First-principles data

crystal; space group; theory; result; experimental value
Ag3AuTe2; P-1; r2SCAN+rVV10; "energy above hull 14 meV/atom; cohesive energy 3.12 eV/atom; states at Fermi level 0.19 per eV per atom; unenhanced Sommerfeld coefficient 2.64 mJ/(mol K²); density 9.24 g/cm³; formation energy with spin-orbit coupling -0.059 eV/atom"; Ag3AuTe2 (petzite, I4132): density 9.214 g/cm³ (298 K, X-ray density)
Ti5Te8; C2/m; r2SCAN+rVV10; "energy above hull 0.0 meV/atom; cohesive energy 4.30 eV/atom; states at Fermi level 0.37 per eV per atom; unenhanced Sommerfeld coefficient 11.3 mJ/(mol K²); density 6.26 g/cm³; formation energy with spin-orbit coupling -0.861 eV/atom"; -
SrGa2Bi2; P2/m; r2SCAN+rVV10; "energy above hull 35 meV/atom; cohesive energy 3.05 eV/atom; states at Fermi level 0.009 per eV per atom; unenhanced Sommerfeld coefficient 0.10 mJ/(mol K²); density 6.92 g/cm³; formation energy with spin-orbit coupling -0.408 eV/atom"; -
BaAl2Sb2; R-3m; r2SCAN+rVV10; "energy above hull 52 meV/atom; cohesive energy 3.64 eV/atom; states at Fermi level 0.03 per eV per atom; unenhanced Sommerfeld coefficient 0.35 mJ/(mol K²); density 4.59 g/cm³; formation energy with spin-orbit coupling -0.581 eV/atom"; -
Ni2Ga; P63/mmc; r2SCAN meta-GGA; "energy above hull 32 meV/atom; cohesive energy 4.35 eV/atom; states at Fermi level 0.39 per eV per atom; unenhanced Sommerfeld coefficient 2.76 mJ/(mol K²); density 9.05 g/cm³"; -
Ag3PdF8; R-3m; r2SCAN meta-GGA; "energy above hull 0.0 meV/atom; cohesive energy 3.06 eV/atom; states at Fermi level 0.37 per eV per atom; unenhanced Sommerfeld coefficient 10.3 mJ/(mol K²); density 5.88 g/cm³"; -
Tl3AlCr2Se6; C2/m; r2SCAN meta-GGA; "energy above hull 36 meV/atom; cohesive energy 3.41 eV/atom; states at Fermi level 0.04 per eV per atom; unenhanced Sommerfeld coefficient 1.2 mJ/(mol K²); density 7.10 g/cm³; formation energy with spin-orbit coupling -0.711 eV/atom"; -
V4Cr2Al3C3; C2/c; r2SCAN meta-GGA; "energy above hull 58 meV/atom; cohesive energy 5.37 eV/atom; states at Fermi level 0.44 per eV per atom; unenhanced Sommerfeld coefficient 12.6 mJ/(mol K²); density 5.04 g/cm³"; -
Mg5PdIn2Ga2; P4/mbm; r2SCAN meta-GGA; "energy above hull 77 meV/atom; cohesive energy 2.53 eV/atom; states at Fermi level 0.33 per eV per atom; unenhanced Sommerfeld coefficient 7.7 mJ/(mol K²); density 4.79 g/cm³"; -
BaZnSn; P6_3/mmc; r2SCAN meta-GGA; "energy above hull 7 meV/atom; cohesive energy 2.89 eV/atom; states at Fermi level 0.22 per eV per atom; unenhanced Sommerfeld coefficient 1.53 mJ/(mol K²); density 5.61 g/cm³; formation energy with spin-orbit coupling -0.631 eV/atom"; -
HfPd6Zn; P4/mmm; r2SCAN meta-GGA; "energy above hull 15 meV/atom; cohesive energy 4.68 eV/atom; states at Fermi level 0.61 per eV per atom; unenhanced Sommerfeld coefficient 11.60 mJ/(mol K²); density 12.05 g/cm³; formation energy with spin-orbit coupling -0.626 eV/atom"; -
Y2Ru3Ir; R-3m; r2SCAN meta-GGA; "energy above hull 22 meV/atom; cohesive energy 6.17 eV/atom; states at Fermi level 0.77 per eV per atom; unenhanced Sommerfeld coefficient 10.92 mJ/(mol K²); density 10.53 g/cm³; formation energy with spin-orbit coupling -0.460 eV/atom"; -
NiRh2B; Pnma; r2SCAN meta-GGA; "energy above hull 21 meV/atom; cohesive energy 5.65 eV/atom; states at Fermi level 0.63 per eV per atom; unenhanced Sommerfeld coefficient 5.96 mJ/(mol K²); density 10.03 g/cm³"; -
HfSb; P63/mmc; r2SCAN meta-GGA; "energy above hull 31 meV/atom; cohesive energy 5.05 eV/atom; states at Fermi level 0.52 per eV per atom; unenhanced Sommerfeld coefficient 2.46 mJ/(mol K²); density 10.04 g/cm³; formation energy with spin-orbit coupling -0.597 eV/atom"; -
Y3Rh9Ga3Si2; P-62m; r2SCAN meta-GGA; "energy above hull 0.0 meV/atom; cohesive energy 5.60 eV/atom; states at Fermi level 0.39 per eV per atom; unenhanced Sommerfeld coefficient 15.5 mJ/(mol K²); density 9.07 g/cm³"; -
YFeGa2; Cmmm; r2SCAN meta-GGA; "energy above hull 142 meV/atom; cohesive energy 4.05 eV/atom; states at Fermi level 0.46 per eV per atom; unenhanced Sommerfeld coefficient 4.32 mJ/(mol K²); density 6.31 g/cm³"; -